compound; symmetry; theory; result
rhombohedral V2PdN; R3m; BLYP; "cell volume (hexagonal axes) 147.3 Å³; number of formula units Z 3"
cubic Zn4S3O; P-43m; MACE-MPA-0 (machine-learned potential); "cell volume 143.0 Å³; number of atoms in the cell 8; volume per atom 17.87 Å³"
tetragonal PtPdIn4; P4/mmm; GGA-PBEsol; "cell volume 128.3 Å³; number of atoms in the cell 6"
alpha-Cr; -; PET-MAD-S 1.6 (machine-learned potential); cell volume (2 atoms) 22.89 Å³
trigonal Nd2ONCl; P3m1; r²SCAN; cell volume (Z = 1) 99.25 Å³
cubic SrCu3Si4O12; Im-3; GGA-PBEsol; "cell volume (Z = 2) 342.5 Å³; volume per atom 8.563 Å³"
orthorhombic MoO2F2; Pmc2_1; vdW-DF2; cell volume (Z = 2) 208.8 Å³
Ga2Al3As5; Cm; SevenNet-0 (machine-learned potential); "cell volume 472.4 Å³; number of atoms in the cell 20"
Cd3Hg3SeS2Te3; Cm; GGA-PBE; "cell volume 776.8 Å³; number of formula units Z 2"
tetragonal Y2MgCu2; P4/mbm; r²SCAN; cell volume (10 atoms) 215.5 Å³
RbCdTlCl6; P312; PET-MAD-S 1.6 (machine-learned potential); "cell volume 293.9 Å³; number of atoms in the cell 9"
tetragonal WSO6; P42_12; GGA-PBEsol; "cell volume 217.0 Å³; number of atoms in the cell 16; volume per atom 13.56 Å³"
tetragonal MgFeSnO4; P4_122; r2SCAN+U; cell volume (Z = 4) 329.6 Å³
hexagonal Os5ZnB4; P-6m2; GGA-PBE; cell volume (10 atoms) 112.8 Å³
tetragonal ZrCuGe2; P4/nmm; MACE-MPA-0 (machine-learned potential); "cell volume (Z = 2) 134.3 Å³; volume per atom 16.79 Å³"
rhombohedral Bi8Te9; R-3m; LDA; "cell volume (hexagonal axes) 1697 Å³; number of atoms in the cell 51"